Calculated properties

At the r2SCAN level, Li4Ni3Ti2O9 (C2/m) shows a mass density of 4.71 g/cm3, a decomposition energy (negative if stable) of 21 meV per atom and a cohesive energy (E_coh) of 5.35 eV per atom.